Ga3ZnFe4 in R-3m, rhombohedral (uniaxial strain ∥ [1-100]: -2.4%) was studied in GGA-PBEsol, where its density of states within about 0.2 eV of the Fermi level equals 1.187 states/eV per atom, its spin polarisation near the Fermi level equals -73.99 %, its largest spin moment on one atom equals 1.294 μB and its uniaxial stress, positive in tension equals -5.136 GPa.
the cubic yttrium oxide (110)/cubic magnesium sulfide (100) interface was studied in r2SCAN+rVV10, where its work of separation equals 1.25 J/m², its shortest distance across equals 2.01 Å and its interface dipole equals -2.12 eV.
ZrP2O6H2 in P-3m1, trigonal (biaxially strained by -0.8% in the (0001) plane) was studied in rev-vdW-DF2, where its mean electron effective mass equals 1.06 m_e.
Al2CoPt5Pd in Fmm2, orthorhombic was studied in r²SCAN, where its largest spin moment on one atom equals 2.094 μB.
Within r2SCAN+rVV10 shifted to the HSE06 gap, SnSr4Te5 in I4/mmm, tetragonal is found to have a refractive index at long wavelengths of 3.00, an electronic permittivity of 9.01, a birefringence at long wavelengths of 0.498, a birefringence at 589 nm of 0.933 and an onset of direct absorption at 1 per μm of 1.22 eV.
Bi2Mg2Sr in C2/m, monoclinic was studied in r2SCAN+rVV10, where its energy above hull equals 89 meV/atom, its cohesive energy equals 2.80 eV/atom, its density equals 5.85 g/cm³ and its formation energy with spin-orbit coupling equals -0.637 eV/atom.
Within r²SCAN, LaBa3O4 in C2/m, monoclinic is found to have a density of 6.31 g/cm³, an energy above competing phases of 26 meV/atom and a states at Fermi level of 0.22 per eV per atom.
Within r²SCAN, Cu2Pd3Zr2 in C2/m, monoclinic is found to have a mean Bader basin volume (Zr) of 13.3 Å³, a mean Bader basin volume (Pd) of 17.9 Å³ and a mean Bader basin volume (Cu) of 15.0 Å³.
Within r2SCAN+rVV10, ULi2K2Te4 in C2/m, monoclinic is found to have a mean Bader basin volume (K) of 23.1 Å³, a mean Bader basin volume (Li) of 3.9 Å³, a mean Bader basin volume (U) of 22.9 Å³ and a mean Bader basin volume (Te) of 52.3 Å³.
ZnMg3O4 in P3m1, trigonal was studied in r²SCAN, where its mean lattice thermal conductivity at 300 K equals 43.00 W/(m K), its lattice thermal conductivity across the c axis at 300 K equals 53.27 W/(m K), its lattice thermal conductivity along the c axis at 300 K equals 22.47 W/(m K) and its mean lattice thermal conductivity at 300 K with a single isotope of each element equals 46.85 W/(m K).
Within r2SCAN+rVV10, 55.4SiO2·44.6CaO glass (remark: a learned potential made the glass) is found to have a Cahill-Pohl minimum thermal conductivity at 300 K of 1.0 W/(m K), a Cahill-Pohl minimum thermal conductivity at high temperature of 1.1 W/(m K), a longitudinal speed of sound of 5.64 km/s and a transverse speed of sound of 3.08 km/s.
Within r2SCAN+rVV10 shifted to the HSE06 gap, VGaSe3 in P2_1/m, monoclinic is found to have a calculated onset above band gap of 0.05 eV, an onset of direct absorption at 10 per μm of 1.74 eV, a direct absorption at 589 nm of 29 per μm and an efficiency of an ideal solar cell 0.5 μm thick by direct absorption of 31.3 %.
V4Mn5Ga in P4/mmm was studied in r²SCAN (remark: metallic, and in good metals electrons carry most of the heat), where its bulk over shear modulus equals 1.16, its longitudinal sound speed equals 5.53 km/s, its transverse sound speed equals 3.50 km/s, its mean sound speed equals 3.85 km/s, its Debye temperature equals 480 K and its minimum lattice thermal conductivity equals 1.2 W/(m K).
PmPbKBr6 in P-31c, trigonal was studied in r2SCAN+rVV10, where its distance to the next valence band equals 0.00 eV.
Within r²SCAN, CuO in P4_2/mmc, tetragonal is found to have a highest mode slope of 4.2 cm-1/GPa, a highest mode Gruneisen parameter of 1.07, a least Gruneisen parameter of modes from 50 cm-1 of -0.07 and a bulk modulus of 159 GPa.
Within r2SCAN+rVV10 with HSE06 band edges, Si vacancy in SiSe2 in I-42d (in the growth that favours it most) (remark: further charges may be stable) is found to have a formation energy with Fermi level in mid gap of 1.86 eV.
CrMn5O8 in C2/m, monoclinic was studied in r2SCAN+U shifted to the HSE06 gap, where its refractive index at 589 nm (nearly perpendicular to the bc plane) equals 2.05, its refractive index at 589 nm (at 8° from c) equals 2.37 and its refractive index at 589 nm (along b) equals 2.37.
Ti9ScCuN9 in P-1, triclinic was studied in r²SCAN, where its net magnetic moment equals 0.00 μB/atom.
RhNiSc4 in C2/c, monoclinic was studied in r²SCAN, where its reflectance (450 nm) equals 44 %, its reflectance (550 nm) equals 44 %, its reflectance (633 nm) equals 51 % and its reflectance (650 nm) equals 51 %.
Within r²SCAN, SrPtUO6 in P-31c is found to have a field gradient Vzz (O) of 11.1 ×10²¹ V/m², a field gradient's asymmetry (O) of 0.26, a quadrupole coupling size (O) of 6.87 MHz and a highest NQR line (O) of 2.03 MHz.
Bi2Ca2Ba in P-3m1, trigonal was studied in GW (G₀W₀@r2SCAN), where its calculated band gap equals 2.01 eV.
A (1 1 0)-oriented surface of InTi3N in Cmmm, orthorhombic (top layer Ti, then Ti and InN and, on the other side, top layer Ti, then InN) was studied in r²SCAN, where its mean surface energy equals 1.75 J/m² and its mean tensile surface stress averaged over directions equals 1.4 N/m.
Within r2SCAN with spin–orbit coupling, p-type conduction in orthorhombic MgGeN2 in Pna2_1, orthorhombic is found to have a highest power factor over relaxation time (with a coefficient of at least 100 microvolt per K, 300 K) of 8.9 ×10¹⁰ W/(m K² s).
Ti3N in R-3c, rhombohedral was studied in SevenNet-0 (machine-learned potential), where its lowest optical phonon at the zone centre (negative if imaginary) equals 120.4 cm⁻¹.